Calculations on rhombohedral lithium nitrate (R-3c, No. 167) with PET-MAD-S 1.6 (machine-learned potential) yield a unit-cell volume (hexagonal axes, 30 atoms) of 284.7 Å³.